Simulation summary

amorphous Sn57Ga34Ge9 oxide
functional: r2SCAN+rVV10
remark: a learned potential made the glass
volumetric mass density: 6.093 g/cc
elastic modulus: 119.592 GPa
average cation coordination: 5.493
mean bond length ⟨d⟩: 2.006 Å
E_form: -1.809 eV atom⁻¹

orthorhombic SrBiF5 (space group Immm, #71)
functional: hybrid DFT (HSE06)
ρ_calc: 4.346 g/cc
mean distance to the closest neighbouring atom: 2.262 Å
a-axis length: 4.449 Å
b-axis lattice constant: 7.341 Å
lattice parameter c: 9.163 Å
mean Bi-site bond distance (CN = 6): 2.248 Å

triclinic CoTa9O24 (space group P1, #1)
functional: r2SCAN+rVV10
ρ_calc: 8.80 g/cc
energy above the convex hull of competing phases: 29 meV per atom
atomization energy per atom: 7.34 eV atom⁻¹

InAlCl4 (space group Pnma)
functional: r2SCAN+rVV10
ρ_calc: 2.78 g/cc

tetragonal Pd2AuZn (space group P4/mmm, #123)
functional: DFT (r2SCAN)
ρ_calc: 13.10 g/cc
energy above the convex hull of competing phases: -18 meV per atom
atomization energy per atom: 3.68 eV atom⁻¹
DOS(E_F): 0.24 per eV per atom

non-crystalline Si0.61Al0.39O1.182N0.415
functional: r2SCAN+rVV10
remark: a learned potential made the glass
density d: 2.82 g/cc

orthorhombic Mg2Cd3Se5 (space group Cmc2_1, #36)
functional: r2SCAN+rVV10
ρ_calc: 4.73 g/cc
energy above the convex hull of competing phases: 10 meV per atom
atomization energy per atom: 3.13 eV atom⁻¹

Fe3Co4 (space group I4/mmm)
functional: DFT (r2SCAN)
ρ_calc: 8.45 g/cc
energy above the convex hull of competing phases: -1 meV per atom
atomization energy per atom: 4.89 eV atom⁻¹
DOS(E_F): 0.37 per eV per atom

non-crystalline 65.3Al2O3·34.7TiO2
functional: r2SCAN+rVV10
remark: a learned potential made the glass
density d: 3.38 g/cc

PbGe2O6 (space group P42/mnm)
functional: DFT (r2SCAN)
ρ_calc: 7.69 g/cc
energy above the convex hull of competing phases: 89 meV per atom
atomization energy per atom: 4.52 eV atom⁻¹

monoclinic Ca7Ag16HgTe16 (space group C2/m, #12)
functional: HSEsol
ρ_calc: 6.61 g/cc
energy above the convex hull of competing phases: 19 meV per atom

monoclinic BaRu3O9 (space group P2_1/m, #11)
functional: DFT (r2SCAN)
ρ_calc: 5.82 g/cc

monoclinic YGa3O6 (space group P2/c, #13)
functional: DFT (r2SCAN)
ρ_calc: 5.84 g/cc
energy above the convex hull of competing phases: 60 meV per atom
atomization energy per atom: 5.48 eV atom⁻¹

rhombohedral CaTaN2 (space group R-3m, #166)
functional: DFT (r2SCAN)
ρ_calc: 8.61 g/cc
atomization energy per atom: 6.34 eV atom⁻¹
DOS(E_F): 0.306 per eV per atom

tetragonal Sr4YRh5Al20Si10 (space group P4/m, #83)
functional: DFT (r2SCAN)
ρ_calc: 4.05 g/cc
energy above the convex hull of competing phases: 5 meV per atom
atomization energy per atom: 4.51 eV atom⁻¹
DOS(E_F): 0.23 per eV per atom

monoclinic K2NaLiZn2O4 (space group Cm, #8)
functional: DFT (r2SCAN)
ρ_calc: 3.539 g/cc
mean distance to the closest neighbouring atom: 2.126 Å
a-axis length: 12.02 Å
b-axis lattice constant: 3.389 Å
lattice parameter c: 8.503 Å
β (conventional cell): 124.9 °